First-principles data

formula & space group & case & functional & remark & result \\
\hline
Ho$_{2}$O$_{2}$Se & P$\bar{3}$m1, trigonal & free holes & DFT-HSE06 & - & Seebeck coefficient S at room temperature and doping concentration 1e+18 cm⁻³ 573 μV K⁻¹; Seebeck coefficient S at room temperature and doping concentration 1e+19 cm⁻³ 375 μV K⁻¹; Seebeck coefficient S at room temperature and doping concentration 1e+20 cm⁻³ 187 μV K⁻¹; Seebeck coefficient S at room temperature and doping concentration 1e+21 cm⁻³ 45 μV K⁻¹ \\
C$_{6}$H$_{4}$BrCu$_{2}$N$_{5}$ & Cc, monoclinic & electrons in the conduction band & r2SCAN + spin-orbit coupling & The undoped crystal's own electrons and holes change the coefficient by 10 μV/K or more up to 10¹⁸ per cm³ at 900 K, and the second set's often at heavier doping and lower temperature too. Those values hang on the gap, and on giving electrons and holes the same relaxation time. r2SCAN usually makes a gap too narrow; The electrons are so heavy that they may hop rather than move in bands, which the calculation assumes & Seebeck coefficient S at room temperature and doping concentration 1e+18 cm⁻³ -715 μV K⁻¹; Seebeck coefficient S at room temperature and doping concentration 1e+19 cm⁻³ -516 μV K⁻¹; Seebeck coefficient S at room temperature and doping concentration 1e+20 cm⁻³ -318 μV K⁻¹; Seebeck coefficient S at room temperature and doping concentration 1e+21 cm⁻³ -130 μV K⁻¹ \\
ZnAlON & Pmc21 & electrons & HSE06 + spin-orbit coupling & - & Seebeck coefficient S at room temperature and doping concentration 1e+18 cm⁻³ -334 μV K⁻¹; Seebeck coefficient S at room temperature and doping concentration 1e+19 cm⁻³ -152 μV K⁻¹; Seebeck coefficient S at room temperature and doping concentration 1e+20 cm⁻³ -41 μV K⁻¹ \\
C$_{20}$H$_{12}$FeN$_{8}$Pd & P$\bar{1}$, triclinic & free holes & r2SCAN + spin-orbit coupling & - & Seebeck coefficient S at room temperature and doping concentration 1e+18 cm⁻³ 664 μV K⁻¹; Seebeck coefficient S at room temperature and doping concentration 1e+19 cm⁻³ 466 μV K⁻¹; Seebeck coefficient S at room temperature and doping concentration 1e+20 cm⁻³ 271 μV K⁻¹; Seebeck coefficient S at room temperature and doping concentration 1e+21 cm⁻³ 100 μV K⁻¹ \\